Calculated properties

r²SCAN+rVV10 predicts that amorphous C64H36 at 2.627 g/cm³ (remark: a learned potential made the glass; the glass is under strong stress; this method failed its lab check; its conductivities tend to be low) has a harmonic (Allen-Feldman) thermal conductivity at 100 K of 0.411 W/mK, a harmonic (Allen-Feldman) thermal conductivity at 150 K of 0.757 W/mK, a harmonic (Allen-Feldman) thermal conductivity at 200 K of 1.09 W/mK, a harmonic (Allen-Feldman) thermal conductivity at 250 K of 1.40 W/mK, a harmonic (Allen-Feldman) thermal conductivity at 400 K of 2.07 W/mK and a harmonic (Allen-Feldman) thermal conductivity at 500 K of 2.36 W/mK.
r²SCAN+rVV10 predicts that amorphous Ge37As30S33 (remark: a learned potential made the glass; this method failed its lab check; its conductivities tend to be low) has a harmonic (Allen-Feldman) thermal conductivity at 600 K of 0.235 W/mK.
r²SCAN+rVV10 predicts that amorphous tin germanium zinc aluminum oxide (Sn<sub>0.67</sub>Ge<sub>0.18</sub>Zn<sub>0.09</sub>Al<sub>0.06</sub>O<sub>1.88</sub>) (remark: a learned potential made the glass; this method failed its lab check; its conductivities tend to be low) has a harmonic (Allen-Feldman) thermal conductivity at 600 K of 0.909 W/mK.
r²SCAN+rVV10 predicts that amorphous Al<sub>29</sub>Hf<sub>9.1</sub>Si<sub>3.3</sub>O<sub>38.6</sub>N<sub>19.9</sub> (remark: a learned potential made the glass; this method failed its lab check; its conductivities tend to be low) has a harmonic (Allen-Feldman) thermal conductivity at 600 K of 1.29 W/mK.